Computed values

Sr3Ga3TaSi2O14 (space group P321) by DFT-r2SCAN → constant-volume heat capacity at 50 K 78 J/(mol K), constant-volume heat capacity at 100 K 191 J/(mol K), constant-volume heat capacity at 200 K 334 J/(mol K), constant-volume heat capacity at 298 K 416 J/(mol K), constant-volume heat capacity at 600 K 520 J/(mol K), constant-volume heat capacity at 1000 K 552 J/(mol K)
Ag3NbTe2Se2 (space group Cmm2) by r2SCAN+rVV10 → constant-volume heat capacity at 50 K 87.2 J/(mol K), constant-volume heat capacity at 100 K 147.2 J/(mol K), constant-volume heat capacity at 200 K 182.4 J/(mol K), constant-volume heat capacity at 298 K 191.2 J/(mol K), constant-volume heat capacity at 600 K 197.6 J/(mol K), constant-volume heat capacity at 1000 K 198.4 J/(mol K)
MgV2O4 (space group Cm) by r2SCAN+U → constant-volume heat capacity at 50 K 8.4 J/(mol K), constant-volume heat capacity at 100 K 37.8 J/(mol K), constant-volume heat capacity at 200 K 96.6 J/(mol K), constant-volume heat capacity at 298 K 129.5 J/(mol K), constant-volume heat capacity at 600 K 161.0 J/(mol K), constant-volume heat capacity at 1000 K 169.4 J/(mol K)
BaAg2SnSe2S2 (space group C2) by r2SCAN+rVV10 → constant-volume heat capacity at 50 K 92.8 J/(mol K), constant-volume heat capacity at 100 K 144.8 J/(mol K), constant-volume heat capacity at 200 K 180.0 J/(mol K), constant-volume heat capacity at 298 K 189.6 J/(mol K), constant-volume heat capacity at 600 K 196.8 J/(mol K), constant-volume heat capacity at 1000 K 198.4 J/(mol K)
Sc4Ge2O (space group I4/mmm) by DFT-r2SCAN → constant-volume heat capacity at 50 K 39.9 J/(mol K), constant-volume heat capacity at 100 K 98.7 J/(mol K), constant-volume heat capacity at 200 K 142.1 J/(mol K), constant-volume heat capacity at 298 K 157.5 J/(mol K), constant-volume heat capacity at 600 K 169.4 J/(mol K), constant-volume heat capacity at 1000 K 172.9 J/(mol K)
SrW2O6 (space group C2/m) by r2SCAN+U → constant-volume heat capacity at 50 K 36.9 J/(mol K), constant-volume heat capacity at 100 K 79.2 J/(mol K), constant-volume heat capacity at 200 K 136.8 J/(mol K), constant-volume heat capacity at 298 K 170.1 J/(mol K), constant-volume heat capacity at 600 K 207.0 J/(mol K), constant-volume heat capacity at 1000 K 217.8 J/(mol K)
ZnO (space group F-43m) by DFT-r2SCAN → constant-volume heat capacity at 50 K 8.0 J/(mol K), constant-volume heat capacity at 100 K 18.2 J/(mol K), constant-volume heat capacity at 200 K 32.2 J/(mol K), constant-volume heat capacity at 298 K 39.8 J/(mol K), constant-volume heat capacity at 600 K 47.0 J/(mol K), constant-volume heat capacity at 1000 K 48.8 J/(mol K); vs measured: ZnO (zincite, P63mc): heat capacity = 40.417 J/(mol K) (298 K)
calcium diamide (Ca(NH2)2) (space group P21/c) by DFT-r2SCAN → constant-volume heat capacity at 50 K 14.0 J/(mol K), constant-volume heat capacity at 100 K 41.3 J/(mol K), constant-volume heat capacity at 200 K 79.8 J/(mol K), constant-volume heat capacity at 298 K 99.4 J/(mol K), constant-volume heat capacity at 600 K 123.9 J/(mol K), constant-volume heat capacity at 1000 K 138.6 J/(mol K)
ZnInGaSeS3 (space group P1) by DFT-r2SCAN → constant-volume heat capacity at 50 K 49.0 J/(mol K), constant-volume heat capacity at 100 K 97.3 J/(mol K), constant-volume heat capacity at 200 K 144.2 J/(mol K), constant-volume heat capacity at 298 K 159.6 J/(mol K), constant-volume heat capacity at 600 K 170.8 J/(mol K), constant-volume heat capacity at 1000 K 172.9 J/(mol K)
strontium manganate(VI) (SrMnO4) (space group P21/c) by r2SCAN+U → constant-volume heat capacity at 50 K 28.8 J/(mol K), constant-volume heat capacity at 100 K 61.8 J/(mol K), constant-volume heat capacity at 200 K 96.0 J/(mol K), constant-volume heat capacity at 298 K 113.4 J/(mol K), constant-volume heat capacity at 600 K 136.8 J/(mol K), constant-volume heat capacity at 1000 K 144.6 J/(mol K)
CsAgPSe3 (space group P21/c) by r2SCAN+rVV10 → constant-volume heat capacity at 50 K 71.4 J/(mol K), constant-volume heat capacity at 100 K 105.6 J/(mol K), constant-volume heat capacity at 200 K 130.8 J/(mol K), constant-volume heat capacity at 298 K 139.8 J/(mol K), constant-volume heat capacity at 600 K 147.0 J/(mol K), constant-volume heat capacity at 1000 K 148.8 J/(mol K)
BaCa3Ge2 (space group Pmc21) by DFT-r2SCAN → constant-volume heat capacity at 50 K 63.6 J/(mol K), constant-volume heat capacity at 100 K 112.8 J/(mol K), constant-volume heat capacity at 200 K 138.6 J/(mol K), constant-volume heat capacity at 298 K 144.6 J/(mol K), constant-volume heat capacity at 600 K 148.2 J/(mol K), constant-volume heat capacity at 1000 K 149.4 J/(mol K)